Q: What does r2SCAN meta-GGA give for ScZrAg2 (space group P4mm)?
A: The heat of formation is -0.14 eV/atom.